Computed values

1. Ni2Be2P [P3m1]: r²SCAN r2SCAN plasma frequency 4.72 eV, r2SCAN square-wire resistivity ρ (w = 8 nm, T = 300 K) 21.7 μΩ cm, r2SCAN electron-phonon resistivity at 77 K in the Ziman approximation 1.61 μΩ cm, r2SCAN Drude scattering time τ at 300 K 14.8 fs, temperature coefficient of the phonon-limited resistivity at 300 K 0.409 % per K, r2SCAN electrical resistivity anisotropy ratio (max/min) 2.77
2. PrNd6Se8 [Fm-3m]: r²SCAN r2SCAN plasma frequency 4.06 eV, r2SCAN square-wire resistivity ρ (w = 8 nm, T = 300 K) 55.6 μΩ cm, electron-phonon resistivity at 77 K in the Ziman approximation 8.89 μΩ cm, r2SCAN Drude scattering time τ at 300 K 6.9 fs, temperature coefficient of the phonon-limited resistivity at 300 K in r2SCAN 0.345 % per K, r2SCAN electrical resistivity anisotropy ratio (max/min) 1.00